Calculated properties

At the r2SCAN+rVV10 level, amorphous 38.2Ta$_2$O$_5$·27.9BaO·25TiO$_2$·8.8Nb$_2$O$_5$ (remark: a learned potential made the glass; this method failed its lab check; its conductivities tend to be low) shows a Allen-Feldman thermal conductivity (600 K) of 0.737 W/(m K).
At the r2SCAN+rVV10 level, a-Si$_{13}$Sb$_{51}$Te$_{36}$ (remark: a learned potential made the glass; this method failed its lab check; its conductivities tend to be low) shows a Allen-Feldman thermal conductivity (100 K) of 0.132 W/(m K), a Allen-Feldman thermal conductivity (150 K) of 0.137 W/(m K), a Allen-Feldman thermal conductivity (200 K) of 0.139 W/(m K), a Allen-Feldman thermal conductivity (250 K) of 0.140 W/(m K), a Allen-Feldman thermal conductivity (400 K) of 0.141 W/(m K) and a Allen-Feldman thermal conductivity (500 K) of 0.141 W/(m K).